According to r²SCAN, TaAlSeCl4 [C2] (on the lattice of TaGaSeCl4) (remark: doubtful) has a mean electronic dielectric constant ε_∞ of 5.244 and an orientationally averaged refractive index in the long-wavelength limit of 2.290.